crystal  symmetry  functional  result
monoclinic NaZn(SO4)F  C2/c  r²SCAN + spin-orbit coupling  hole-band spin splitting 0.00 meV; valence-band spin-splitting strength α_v 0.00 eV Å; spin-splitting energy ΔE (CB) 0.00 meV; conduction-band spin-splitting constant α 0.00 eV Å
Ag3AsS3  R3c  r²SCAN + spin-orbit coupling  hole-band spin splitting 0.00 meV; spin-splitting energy ΔE (CB) 0.00 meV; conduction-band spin-splitting constant α 0.13 eV Å
rhombohedral CaBi2SnO6  R3  r²SCAN + spin-orbit coupling  hole-band spin splitting 6 meV; spin-splitting energy ΔE (CB) 340 meV; conduction-band spin-splitting constant α 1.1 eV Å
SnPO4  C2/m  r²SCAN + spin-orbit coupling  hole-band spin splitting 0.00 meV; valence-band spin-splitting strength α_v 0.00 eV Å; spin-splitting energy ΔE (CB) 0.00 meV; conduction-band spin-splitting constant α 0.00 eV Å
rhombohedral Sr3MgPdO6  R-3c  r²SCAN + spin-orbit coupling  hole-band spin splitting 0.00 meV; valence-band spin-splitting strength α_v 0.00 eV Å; spin-splitting energy ΔE (CB) 0.00 meV; conduction-band spin-splitting constant α 0.00 eV Å
monoclinic Mg2Ti3O8  C2/m  r²SCAN + spin-orbit coupling  hole-band spin splitting 0.00 meV; valence-band spin-splitting strength α_v 0.00 eV Å; spin-splitting energy ΔE (CB) 0.00 meV; conduction-band spin-splitting constant α 0.00 eV Å
NH4Sn(SO4)F  P21/c  r²SCAN + spin-orbit coupling  hole-band spin splitting 0.00 meV; valence-band spin-splitting strength α_v 0.00 eV Å; spin-splitting energy ΔE (CB) 0.00 meV; conduction-band spin-splitting constant α 0.00 eV Å
trigonal Mo(PO4)2  P-3m1  r²SCAN + spin-orbit coupling  hole-band spin splitting 0.00 meV; valence-band spin-splitting strength α_v 0.00 eV Å; spin-splitting energy ΔE (CB) 0.00 meV; conduction-band spin-splitting constant α 0.00 eV Å
monoclinic GeO2  C2  r²SCAN + spin-orbit coupling  hole-band spin splitting 0.00 meV; spin-splitting energy ΔE (CB) 0.00 meV
triclinic C6H8AgBF4N4  P-1  r²SCAN + spin-orbit coupling  hole-band spin splitting 0.00 meV; valence-band spin-splitting strength α_v 0.00 eV Å; spin-splitting energy ΔE (CB) 0.00 meV; conduction-band spin-splitting constant α 0.00 eV Å
monoclinic NaTl2PaSe4  P2/m  r²SCAN + spin-orbit coupling  hole-band spin splitting 0.00 meV; valence-band spin-splitting strength α_v 0.00 eV Å; spin-splitting energy ΔE (CB) 0.00 meV; conduction-band spin-splitting constant α 0.00 eV Å
cubic Cs2NaYI6  Fm-3m  r²SCAN + spin-orbit coupling  hole-band spin splitting 0.00 meV; valence-band spin-splitting strength α_v 0.00 eV Å; split-off gap in the conduction band 0.062 eV; spin-splitting energy ΔE (CB) 0.00 meV; conduction-band spin-splitting constant α 0.00 eV Å